{"compound": "VWNi8", "space_group": "Pmmm", "system": "1 + 1 superlattice", "method": "MACE-MPA-0 (machine-learned potential)", "cell volume per atom [A^3/atom]": 11.6}
{"compound": "NaGdBr4", "space_group": "P2/c", "method": "r²SCAN", "largest local moment [Bohr magnetons]": 6.96, "Js [T]": 0.00, "FM stabilisation energy against the most favourable competing order [meV per magnetic atom]": -1}
{"compound": "TiSnO4", "space_group": "Cmmm", "method": "G0W0 from r²SCAN, with spin-orbit coupling where it matters, averaged at 300 K, over all directions", "mean G₀W₀ electron effective mass [m₀]": 0.75}
{"compound": "T′-phase lanthanum cuprate", "method": "r²SCAN shifted to the HSE06 gap", "refractive index for 589 nm light polarised normal to the c axis": 2.68, "c-axis refractive index at 589 nm": 2.02}
{"compound": "AlB2-type YSi2(10-11) on an AlB2(0001) substrate", "method": "r²SCAN+rVV10", "interface separation energy [J/m^2]": 2.15, "shortest interatomic distance across the interface [angstrom]": 2.03, "ΔΦ (film relative to the substrate) [eV]": -1.88}
{"compound": "orthorhombic TiLi5Cl8", "space_group": "Cmmm", "method": "HSE", "maximum magnitude of the atomic-sphere moment μ(Ti) [Bohr magnetons]": 0.83}
{"compound": "RhGe on AlSb(110)", "method": "r²SCAN", "specific interfacial energy [J/m^2]": 0.466}
{"compound": "tetragonal RhFeBaP2", "space_group": "I-4m2", "system": "uniaxial strain ε = -0.5% along [001]", "method": "GGA-PBEsol", "min. optical phonon freq. at Γ (imag. as negative) [cm-1]": 91.22}
{"compound": "monoclinic Sn3Pt2MgCa2", "space_group": "Cm", "method": "r²SCAN", "unscreened Drude plasma energy [eV]": 3.90, "minimum unscreened plasma energy over polarizations [eV]": 3.45, "ħω of the lowest plasmon [eV]": 12.88, "localised surface plasmon Q factor (−ε1/ε2) for 633 nm light": 0.04, "percentage of solar radiation absorbed by an opaque slab [%]": 45, "luminous transmittance of a 10 nm thick film [%]": 27}
{"compound": "Ti3MoPd2", "space_group": "Cmmm", "method": "r²SCAN", "imaginary dielectric function ε2 (interband only) at 0.5 eV": 75, "imaginary dielectric function ε2 (interband only) at 0.75 eV": 43, "imaginary dielectric function ε2 (interband only) at 1 eV": 33, "imaginary dielectric function ε2 (interband only) at 1.25 eV": 31, "imaginary dielectric function ε2 (interband only) at 1.5 eV": 30, "imaginary dielectric function ε2 (interband only) at 2 eV": 27}
{"compound": "monoclinic GaIn4As5", "space_group": "Cm", "system": "neutral indium-on-arsenic antisite (In_As) (site 3 of 5), relative to the pure elements, supercell of 30 atoms", "method": "PET-OMat-S (machine-learned potential)", "E_f [eV]": 1.95}
{"compound": "Ruddlesden-Popper strontium orthotitanate", "system": "bands: hse06, direction: fastest, kelvin: 300, field: 300, length: 50, mass: 1.0", "method": "ensemble Monte Carlo (on r²SCAN's valleys corrected by HSE06, with an input set by hand)", "remark": "with an input chosen by hand", "electron drift velocity at 300 kV/cm [10⁷ cm/s]": 0.32, "ensemble-averaged electron energy at a field strength of 300 kV/cm [eV]": 0.044, "electron ⟨v⟩ over the first 50 nm travelled at F = 300 kV/cm [10⁷ cm/s]": 0.321, "μe along the field (Monte Carlo) [cm2/V·s]": 14}
{"compound": "tetragonal AlGaCu2S4", "space_group": "I-42m", "system": "free carriers (electrons)", "method": "r²SCAN with spin–orbit coupling", "absolute Seebeck coefficient S(T = 300 K) at doping level N = 1e+18 cm⁻³ [μV/K]": -315, "absolute Seebeck coefficient S(T = 300 K) at doping level N = 1e+19 cm⁻³ [μV/K]": -138, "absolute Seebeck coefficient S(T = 300 K) at doping level N = 1e+20 cm⁻³ [μV/K]": -47}
{"compound": "Co4NiGe", "space_group": "C2/m", "method": "r²SCAN", "heat of formation [eV/atom]": 0.00}
{"compound": "tetragonal Ni4Ca3Si4N3", "space_group": "I4/mmm", "method": "r²SCAN", "color coordinate L*": 64, "a*": -1, "yellowness (b*)": 1, "metric chroma C*ab": 1}
{"compound": "orthorhombic Ga2AgMgBa", "space_group": "Imm2", "method": "r²SCAN", "C44 [GPa]": 30.8, "C55 [GPa]": 30.9, "C66 [GPa]": 17.5}
{"compound": "C10H7Fe2NO7Se2", "space_group": "P-1", "method": "r²SCAN+rVV10", "net magnetic moment μ [μ_B/atom]": 0.00}
{"compound": "AlVSbO6", "space_group": "P42nm", "system": "at 300 K", "method": "r²SCAN+U", "intragranular κ_lat along the a axis (grain size 100 nm) [W/mK]": 11, "b-axis κph within one 100 nm crystallite [W/mK]": 11, "grain-interior phonon thermal conductivity parallel to c at 100 nm grain size [W/mK]": 11}
{"compound": "hexagonal Zr2S", "space_group": "P63/mmc", "method": "HSE12", "min. optical phonon freq. at Γ (imag. as negative) [cm-1]": 92.11}
{"compound": "monoclinic Zr2Hf3ScN6", "space_group": "C2/m", "method": "r²SCAN", "shear modulus [GPa]": 168, "tensile modulus [GPa]": 415, "Poisson's ratio ν": 0.23, "calculated density [g/cm^3]": 10, "bulk modulus (K) [GPa]": 261, "Ranganathan–Ostoja-Starzewski anisotropy index": 0.22}
{"compound": "cubic ScLuLa6O2", "space_group": "Fm-3m", "system": "-1% (001) biaxial strain", "method": "GGA-PBEsol", "D(E) averaged from about 0.2 eV below to about 0.2 eV above EF [states/eV per atom]": 0.840, "energy difference ΔE with respect to the unstrained lattice [meV atom⁻¹]": 1.782, "half-trace of the in-plane stress tensor (compression negative) [GPa]": -1.134}
{"compound": "C8H14NO7V", "space_group": "P-1", "method": "r²SCAN+rVV10", "effective mass of holes at an angle of 12° to [01−1] [m₀]": 20}
{"compound": "Sc2FePtC", "space_group": "P4/mmm", "method": "r²SCAN", "orbital-resolved DOS at EF for Sc 3d (eV⁻¹ per Sc atom)": 0.65, "orbital-resolved DOS at EF for Fe 3d (eV⁻¹ per Fe atom)": 0.65, "orbital-resolved DOS at EF for Pt 5d (eV⁻¹ per Pt atom)": 0.22, "orbital-resolved DOS at EF for C 2p (eV⁻¹ per C atom)": 0.15}
{"compound": "monoclinic Ca5GeBr12", "space_group": "C2/m", "system": "at T = 300 K", "method": "r²SCAN+rVV10", "a-axis phonon thermal conductivity κph [W/mK]": 2.3, "b-axis lattice thermal conductivity [W/mK]": 2.2, "LTC along the c-axis [W/mK]": 0.54}
{"compound": "trigonal Zr2HfN3", "space_group": "P-3m1", "method": "r²SCAN", "superconducting gap Δ [meV]": 2.1, "relative width of the superconducting gap distribution [%]": 45, "London penetration length [nm]": 33, "ξ [nm]": 52, "electronic heat capacity coefficient renormalised by electron-phonon coupling [mJ/(K² mol of formula units)]": 8.3, "sum of the spin-up and spin-down DOS at the Fermi energy [per eV per atom]": 0.32}
{"compound": "LaFe4Cm3O12", "space_group": "Pm", "method": "r²SCAN+U", "me* along c [m₀]": 5.2, "effective mass of electrons along the crystallographic b axis [m₀]": 17, "effective electron mass in the a direction [m₀]": 30}
{"compound": "orthorhombic CdAuCa", "space_group": "Pnma", "method": "r²SCAN", "reflectance dip wavelength [nm]": 630, "reflectivity at the dip [%]": 56}
{"compound": "rhombohedral ZnSrSbF", "space_group": "R-3m", "method": "r²SCAN", "calculated density [g/cm^3]": 5.24, "cohesive energy of the solid [eV/atom]": 3.58}
{"compound": "orthorhombic SnIn2Ba6", "space_group": "Immm", "method": "r²SCAN", "heat of formation [eV/atom]": -0.46}
{"compound": "tetragonal Sn6Fe4La", "space_group": "I-42m", "method": "r²SCAN", "shear modulus [GPa]": 24.6, "tensile modulus [GPa]": 66.7, "Poisson's ratio ν": 0.35, "calculated density [g/cm^3]": 7.67, "bulk modulus (K) [GPa]": 75.3, "Ranganathan–Ostoja-Starzewski anisotropy index": 5.3}
{"compound": "monoclinic ZnMg5O6", "space_group": "C2/m", "system": "missing oxygen atom (V_O), 8j, frac. coords. 0.25 0.17 0.25", "method": "r²SCAN with HSE06 band edges", "remark": "further charges may be stable", "zero-phonon energy for electron capture at a centre of charge +2 [eV]": 2.97, "⟨ħω⟩ (e⁻ capture, initial q = +2) [meV]": 62}
{"compound": "ZnP4O11", "space_group": "P21/c", "method": "r²SCAN", "valence-band separation Ev1 − Ev2 [eV]": 0.00}